First-principles data

Compound	Space group	System	Functional	Result
orthorhombic Cs3FeO4	Fmm2	-	r2SCAN+U	total magnetic moment per atom 0.00 μB/atom
orthorhombic LiGeBO4	Pnma	temperature: 300	Boltzmann equation in PET-MAD, on a structure that the potential relaxed and DFT didn't	average phonon linewidth as a percentage of frequency at 300 K from a BTE calculation with a machine learning potential (MLP) 9.6 %